Calculated properties

* AlPt [R-3m, rhombohedral]: DFT-PBE cell volume (hexagonal axes) 90.80 Å³, number of atoms in the cell 6
* K2Se5 [Cmcm]: r2SCAN+rVV10 volume of the unit cell 784.8 Å³, number of atoms in the cell 28, volume per atom 28.03 Å³
* SrPdSnSb [Cmcm, orthorhombic]: r2SCAN+rVV10 volume of the conventional unit cell (Z = 4) 417.0 Å³
* HfRu2In [Immm, orthorhombic]: BEEF-vdW conventional cell volume (8 atoms) 136.1 Å³
* MoNi3 [P63/mmc]: DFT-PBEsol unit cell volume (8 atoms) 91.77 Å³
* defect chalcopyrite CdAl2Te4: DFT-r2SCAN volume of the conventional unit cell (Z = 2) 462.6 Å³
* CsNiBr3 [Pm-3m, cubic]: r2SCAN+rVV10 cell volume V (5 atoms) 137.7 Å³
* LiFeVO4 [Cmcm]: r2SCAN+U volume of the unit cell 308.6 Å³, number of formula units Z 4